{"compound": "GeSi4", "space_group": "C2/m, #12", "method": "PET-OMAD-S (machine-learned potential)", "unit cell volume [Å³]": 409.7, "number of atoms in the cell": 20}
{"compound": "Au", "space_group": "Im-3m, #229", "method": "DFT (PBE)", "unit cell volume [Å³]": 35.90, "number of atoms in the cell": 2, "volume per atom [Å³]": 17.95}
{"compound": "B1 OZn", "method": "SevenNet-l3i5 (machine-learned potential)", "unit cell volume [Å³]": 81.63, "number of atoms in the cell": 8}
{"compound": "Ca2GaSi3", "space_group": "Pmm2, #25", "method": "mBEEF", "unit cell volume (6 atoms) [Å³]": 127.0, "volume per atom [Å³]": 21.16}
{"compound": "rock-salt LuTe", "space_group": "Fm-3m", "method": "r2SCAN+rVV10", "unit cell volume (Z = 4) [Å³]": 217.0, "volume per atom [Å³]": 27.12}
{"compound": "Br6Cs3Lu", "space_group": "Fm-3m, #225", "method": "PET-OMAD-S (machine-learned potential)", "unit cell volume (Z = 4) [Å³]": 1743, "volume per atom [Å³]": 43.58}
{"compound": "NNb4Ni2", "space_group": "Fd-3m, #227", "method": "DFT (r2SCAN)", "unit cell volume [Å³]": 1556, "number of atoms in the cell": 112}
{"compound": "AlAuTe2", "space_group": "P-3m1, #164", "method": "r2SCAN+rVV10", "unit cell volume (Z = 1) [Å³]": 97.04, "volume per atom [Å³]": 24.26}
{"compound": "H6KLuZn", "space_group": "P3m1, #156", "method": "DFT (PBEsol)", "unit cell volume (Z = 1) [Å³]": 89.06}
{"compound": "GeH2MgO4", "space_group": "Pm, #6", "method": "HSE06+D3", "unit cell volume (Z = 1) [Å³]": 61.44}
{"compound": "CuCrTe2", "space_group": "P-4m2", "method": "DFT-LDA", "unit cell volume [Å³]": 102.8, "number of formula units Z": 1, "volume per atom [Å³]": 25.70}
{"compound": "alpha-CdO4S", "method": "MACE-MPA-0 (machine-learned potential)", "unit cell volume [Å³]": 154.1, "number of formula units Z": 2}
{"compound": "FeZnTe2", "space_group": "R3m", "method": "DFT-LDA", "remark": "not the ground state", "unit cell volume (hexagonal axes, Z = 3) [Å³]": 308.4, "volume per atom [Å³]": 25.70}
{"compound": "Cd2Zn3O5", "space_group": "Imm2", "method": "SevenNet-l3i5 (machine-learned potential)", "unit cell volume (20 atoms) [Å³]": 281.9}
{"compound": "C3Ta2Zr", "space_group": "I4/mmm, #139", "method": "DFT (PBEsol)", "unit cell volume (Z = 2) [Å³]": 137.7}
{"compound": "Al8Hf3Nb", "space_group": "R3m, #160", "method": "DFT (r2SCAN)", "unit cell volume (hexagonal axes, 36 atoms) [Å³]": 603.4}
{"compound": "BeOsSi", "space_group": "Pnma, #62", "method": "DFT (r2SCAN)", "unit cell volume (12 atoms) [Å³]": 136.9}
{"compound": "ZrMn6Sn4As2", "space_group": "P6/mmm", "method": "DFT (r2SCAN)", "unit cell volume (Z = 1) [Å³]": 239.2, "volume per atom [Å³]": 18.40}
{"compound": "Al2CrV5", "space_group": "I4/mmm, #139", "method": "DFT (r2SCAN)", "unit cell volume [Å³]": 217.9, "number of atoms in the cell": 16}
{"compound": "Al5Ni4Pd", "space_group": "P4/mmm, #123", "method": "DFT (r2SCAN)", "unit cell volume [Å³]": 122.4, "number of atoms in the cell": 10}
{"compound": "CuSn2Sb", "space_group": "R-3m", "method": "DFT (PBEsol)", "unit cell volume (hexagonal axes, 12 atoms) [Å³]": 278.6}
{"compound": "Ca2Bi3SbO12", "space_group": "P312", "method": "HSEsol", "unit cell volume (Z = 1) [Å³]": 251.5}
{"compound": "LiLu2Pt", "space_group": "Fm-3m, #225", "method": "SevenNet-0 (machine-learned potential)", "unit cell volume [Å³]": 326.9, "number of atoms in the cell": 16}
{"compound": "Mg3OPb", "space_group": "Pm-3m, #221", "method": "r2SCAN+rVV10", "unit cell volume [Å³]": 82.85, "number of atoms in the cell": 5}